DFT results

## Ba3Te2O9 (space group R-3m)
HSE results
K0: 99 GPa